Simulation summary

Ra₃Cr₂H₁₂ in P3̄m1, #164 was studied in r²SCAN shifted to the HSE06 gap, where its refractive index n (λ → ∞) equals 1.88, its ion-clamped dielectric constant equals 3.53, its index of refraction n for 589 nm light equals 1.92, its birefringence in the long-wavelength limit equals 0.013, its birefringence (λ = 589 nm) equals 0.014 and its Abbe number (νd) equals 27.
Within r²SCAN shifted to the HSE06 gap, Na₃Y₃PdO₈ in R3̄m, #166 is found to have a refractive index n (λ → ∞) of 1.95, an ion-clamped dielectric constant of 3.82, an index of refraction n for 589 nm light of 2.02, a birefringence in the long-wavelength limit of 0.168, a birefringence (λ = 589 nm) of 0.194 and an Abbe number (νd) of 19.
LiBC₄N₄ in P4̄3m, #215 was studied in r²SCAN shifted to the HSE06 gap, where its refractive index n (λ → ∞) equals 1.54, its ion-clamped dielectric constant equals 2.36, its index of refraction n for 589 nm light equals 1.55, its Abbe number (νd) equals 47, its direct optical absorption onset E_onset at 1 μm⁻¹ equals 8.13 eV and its calculated onset–gap separation (E_onset − E_gap) equals 0.10 eV.
Na₂CuNbS₄ in P4̄2m, #111 was studied in r²SCAN+rVV10 shifted to the HSE06 gap, where its refractive index n (λ → ∞) equals 1.95, its ion-clamped dielectric constant equals 3.80, its index of refraction n for 589 nm light equals 2.06, its birefringence in the long-wavelength limit equals 0.196, its birefringence (λ = 589 nm) equals 0.240 and its Abbe number (νd) equals 11.
Li₂GdYF₈ in I4̄, #82 was studied in r²SCAN shifted to the HSE06 gap, where its refractive index n (λ → ∞) equals 1.46, its ion-clamped dielectric constant equals 2.13, its index of refraction n for 589 nm light equals 1.46, its birefringence in the long-wavelength limit equals 0.012, its birefringence (λ = 589 nm) equals 0.013 and its Abbe number (νd) equals 130.
KLu2CuS4 in Cmcm was studied in r²SCAN shifted to the HSE06 gap, where its refractive index n (λ → ∞) equals 2.38, its ion-clamped dielectric constant equals 5.66, its index of refraction n for 589 nm light equals 2.52, its birefringence in the long-wavelength limit equals 0.114, its birefringence (λ = 589 nm) equals 0.141 and its direct optical absorption onset E_onset at 1 μm⁻¹ equals 2.46 eV.
tetragonal LaOF was studied in r²SCAN shifted to the HSE06 gap, where its refractive index n (λ → ∞) equals 1.80, its ion-clamped dielectric constant equals 3.24, its index of refraction n for 589 nm light equals 1.82, its birefringence in the long-wavelength limit equals 0.043, its birefringence (λ = 589 nm) equals 0.046 and its Abbe number (νd) equals 52.
Within r²SCAN+U+rVV10 shifted to the HSE06 gap, RbNiCrCl₆ in P312, #149 is found to have a refractive index n (λ → ∞) of 1.76, an ion-clamped dielectric constant of 3.11, an index of refraction n for 589 nm light of 1.80, a birefringence in the long-wavelength limit of 0.033, a birefringence (λ = 589 nm) of 0.041 and an Abbe number (νd) of 26.
MgTi4(PO4)6 in R-3 was studied in r²SCAN shifted to the HSE06 gap, where its refractive index n (λ → ∞) equals 1.82, its ion-clamped dielectric constant equals 3.31, its index of refraction n for 589 nm light equals 1.87, its birefringence in the long-wavelength limit equals 0.020, its birefringence (λ = 589 nm) equals 0.025 and its Abbe number (νd) equals 25.
Within r²SCAN shifted to the HSE06 gap, BaAg₂SiSeS₃ in P1, #1 is found to have a refractive index n (λ → ∞) of 2.39, an ion-clamped dielectric constant of 5.73, an index of refraction n for 589 nm light of 2.54, a birefringence in the long-wavelength limit of 0.126, a birefringence (λ = 589 nm) of 0.140 and a direct optical absorption onset E_onset at 1 μm⁻¹ of 3.10 eV.
Within r²SCAN shifted to the HSE06 gap, Fr2RbInF6 in Fm-3m is found to have a refractive index n (λ → ∞) of 1.52, an ion-clamped dielectric constant of 2.30, an index of refraction n for 589 nm light of 1.52, an Abbe number (νd) of 83, a direct optical absorption onset E_onset at 1 μm⁻¹ of 7.77 eV and a calculated onset–gap separation (E_onset − E_gap) of 0.47 eV.
Within r²SCAN+rVV10 shifted to the HSE06 gap, NbRhS₄ in Pmn2₁, #31 is found to have a refractive index n (λ → ∞) of 3.73, an ion-clamped dielectric constant of 13.9, an index of refraction n for 589 nm light of 3.82, a birefringence in the long-wavelength limit of 1.158, a birefringence (λ = 589 nm) of 1.093 and a direct optical absorption onset E_onset at 1 μm⁻¹ of 0.90 eV.